First-principles data

We ran PBEsol+DMFT on HfRhCo$_{4}$ in F$\bar{4}$3m, no. 216 (at the lattice parameters of NbRhCo$_{4}$) and found that its electronic specific heat coefficient C$_{el}$/T is 70.32 mJ/(mol K²).
We ran PBEsol+DMFT on Ni$_{3}$Pb$_{4}$ in C2/m, no. 12 and found that its electronic specific heat coefficient C$_{el}$/T is 11.382 mJ/(mol K²).
When Ta$_{4}$ZrVN$_{6}$ in P$\bar{6}$, no. 174 is calculated with PBEsol+DMFT, the electronic specific heat coefficient C$_{el}$/T is 5.60 mJ/(mol K²).
We ran PBEsol+DMFT on Ti$_{4}$Ta$_{3}$CrN$_{6}$ in C2/m, no. 12 and found that its electronic specific heat coefficient C$_{el}$/T is 26.89 mJ/(mol K²).